Crystal, Symmetry, Functional, Energy above the convex hull [meV/atom], Cohesion energy [eV atom⁻¹], ρ_calc [g/cm³], ΔEf with SOC [eV atom⁻¹]
SnGa₂SrO₆, No. 148, r²SCAN, 40, 5.02, 5.27, -2.243